Calculated properties

compound; space group; theory; absorption of a small sphere in water (400 to 700 nm) [μm²/μm³]; absorption of a small sphere in water (700 to 1350 nm) [μm²/μm³]
TbRu4P12; Im-3; r2SCAN; 5.6; 1.6